Simulation summary

Q: What does r²SCAN+DMFT at 600 K with a fixed double counting, paramagnetic give for CaCoN (P4_2/mmc) (double counting: fixed, bands: r2scan, kelvin: 600)?
A: The paramagnet's gap by DMFT is 0.0 eV, the paramagnet's largest lasting local moment along one axis by DMFT is 1.06 μB and the largest instantaneous local moment along one axis by DMFT is 1.64 μB.